We ran r²SCAN with HSE06 band edges on the point defect Zr_Sc in Ba2Sc2(B2O5)(BO3)2 (C2/c) (crystallographic site 4c, frac. coords. [0.25, 0.25, 0]) (remark: further charges may be stable) and found that its zero-phonon line energy E_ZPL for capture of a hole by the defect with charge 0 is 4.40 eV, its Franck-Condon shift dFC for capture of a hole by a center of charge 0 is 1.00 eV, its mean phonon energy of the q → q + 1 hole-capture transition with q = 0 is 90 meV, its lower bound on the Huang–Rhys factor S for hole capture in charge state 0 is 11.1, its classical NMP hole-capture barrier (initial charge state 0) is 2.89 eV and its emission maximum assuming radiative hole capture by a center of charge 0 is 3.40 eV.

When the point defect Vac_O in ordered Hg0.5Cd0.5O (C2/m) is calculated with DFT-HSE06 (remark: further charges may be stable; The perfect crystal gains by a distortion that a defect or a carrier set off in another calculation, so it is probably unstable at 0 K, and these numbers are for the undistorted form), the zero-phonon line energy E_ZPL for capture of an electron by the defect with charge +1 is 1.25 eV, the Franck–Condon relaxation energy on electron trapping by the +1 charge state is 0.38 eV, the mean phonon energy ħω for electron capture at q = +1 is 34 meV, the Huang–Rhys factor S (lower bound, electron capture, q = +1) is 11.0, the classical activation energy for non-radiative electron capture by a centre of charge +1 is 0.50 eV and the luminescence peak if a centre of charge +1 captures an electron radiatively is 0.87 eV.

We ran r²SCAN with HSE06 band edges on O vacancy in Sr3(BO3)P (P63/mmc) and found that its zero-phonon line energy E_ZPL for capture of an electron by the defect with charge +1 is 1.82 eV, its Franck–Condon relaxation energy on electron trapping by the +1 charge state is 0.90 eV, its mean phonon energy ħω for electron capture at q = +1 is 75 meV, its Huang–Rhys factor S (lower bound, electron capture, q = +1) is 12.0, its classical activation energy for non-radiative electron capture by a centre of charge +1 is 0.23 eV and its luminescence peak if a centre of charge +1 captures an electron radiatively is 0.92 eV.

We ran r²SCAN with HSE06 band edges on N on O's site in GaAl3O6 (P-1) (site 2i at 0.26 0.51 0.0) and found that its zero-phonon line energy E_ZPL for capture of a hole by the defect with charge -1 is 3.30 eV, its Franck-Condon shift dFC for capture of a hole by a center of charge -1 is 1.15 eV, its mean phonon energy of the q → q + 1 hole-capture transition with q = -1 is 76 meV, its lower bound on the Huang–Rhys factor S for hole capture in charge state -1 is 15.1, its classical NMP hole-capture barrier (initial charge state -1) is 1.01 eV and its emission maximum assuming radiative hole capture by a center of charge -1 is 2.15 eV.

When the point defect H_i in LuBiO3 (C2/c) is calculated with r²SCAN with HSE06 band edges, the zero-phonon line energy E_ZPL for capture of a hole by the defect with charge -1 is 2.73 eV and the classical NMP hole-capture barrier (initial charge state -1) is 0.06 eV.

When Se on As's site in GeSi2As3 (C2/m) (site 4i at 0.04 0 0.33) is calculated with r²SCAN+rVV10 with HSE06 band edges, the zero-phonon line energy E_ZPL for capture of a hole by the defect with charge 0 is 1.01 eV, the Franck-Condon shift dFC for capture of a hole by a center of charge 0 is 0.36 eV, the mean phonon energy of the q → q + 1 hole-capture transition with q = 0 is 18 meV, the lower bound on the Huang–Rhys factor S for hole capture in charge state 0 is 20.6, the classical NMP hole-capture barrier (initial charge state 0) is 0.29 eV and the emission maximum assuming radiative hole capture by a center of charge 0 is 0.65 eV.

We ran r²SCAN with HSE06 band edges on the point defect S_F in tilasite (CaMg(AsO4)F) (remark: further charges may be stable) and found that its zero-phonon line energy E_ZPL for capture of a hole by the defect with charge -1 is 3.59 eV, its Franck-Condon shift dFC for capture of a hole by a center of charge -1 is 1.75 eV, its mean phonon energy of the q → q + 1 hole-capture transition with q = -1 is 42 meV, its classical NMP hole-capture barrier (initial charge state -1) is 0.48 eV, its emission maximum assuming radiative hole capture by a center of charge -1 is 1.84 eV and its luminescence band width at 300 K for capture of a hole by the defect with charge -1 is 0.78 eV.

When the point defect Vac_O in monocalcium aluminate-II (on the 4e position, fractional coordinates 0.49, 0.66, 0.56) is calculated with r²SCAN with HSE06 band edges (remark: further charges may be stable), the zero-phonon line energy E_ZPL for capture of a hole by the defect with charge 0 is 3.39 eV, the Franck-Condon shift dFC for capture of a hole by a center of charge 0 is 1.51 eV, the mean phonon energy of the q → q + 1 hole-capture transition with q = 0 is 66 meV, the lower bound on the Huang–Rhys factor S for hole capture in charge state 0 is 22.8, the classical NMP hole-capture barrier (initial charge state 0) is 0.59 eV and the emission maximum assuming radiative hole capture by a center of charge 0 is 1.88 eV.

We ran r²SCAN+rVV10 with HSE06 band edges on the point defect Br_S in gallium(II) sulfide (R-3m) (remark: further charges may be stable) and found that its zero-phonon line energy E_ZPL for capture of a hole by the defect with charge -1 is 1.67 eV, its Franck-Condon shift dFC for capture of a hole by a center of charge -1 is 0.77 eV, its mean phonon energy of the q → q + 1 hole-capture transition with q = -1 is 19 meV, its classical NMP hole-capture barrier (initial charge state -1) is 0.27 eV, its emission maximum assuming radiative hole capture by a center of charge -1 is 0.90 eV and its luminescence band width at 300 K for capture of a hole by the defect with charge -1 is 0.48 eV.

When the point defect O_i in fergusonite yttrium niobate is calculated with r²SCAN with HSE06 band edges, the zero-phonon line energy E_ZPL for capture of an electron by the defect with charge -1 is 2.71 eV, the Franck–Condon relaxation energy on electron trapping by the -1 charge state is 1.67 eV, the luminescence peak if a centre of charge -1 captures an electron radiatively is 1.04 eV and the 300 K emission peak width (FWHM) for capture of a CBM electron by the -1 charge state is 0.82 eV.

When the point defect Ta_Ge in ordered GeSe0.75S0.25 (P-1) (on the 2i (0.24, 0.62, 0.62) site) is calculated with DD-RSH-CAM, the zero-phonon line energy E_ZPL for capture of an electron by the defect with charge +1 is 0.76 eV, the Franck–Condon relaxation energy on electron trapping by the +1 charge state is 0.58 eV, the mean phonon energy ħω for electron capture at q = +1 is 8 meV, the Huang–Rhys factor S (lower bound, electron capture, q = +1) is 76.0 and the classical activation energy for non-radiative electron capture by a centre of charge +1 is 0.01 eV.

We ran r²SCAN with HSE06 band edges on the point defect S_F in Ba3NF3 (P2_1/m) (on the 2e position, fractional coordinates 0.65, 0.25, 0.61) (remark: further charges may be stable) and found that its zero-phonon line energy E_ZPL for capture of an electron by the defect with charge 0 is 1.54 eV, its Franck–Condon relaxation energy on electron trapping by the 0 charge state is 0.68 eV, its mean phonon energy ħω for electron capture at q = 0 is 28 meV, its Huang–Rhys factor S (lower bound, electron capture, q = 0) is 24.5, its classical activation energy for non-radiative electron capture by a centre of charge 0 is 0.27 eV and its luminescence peak if a centre of charge 0 captures an electron radiatively is 0.86 eV.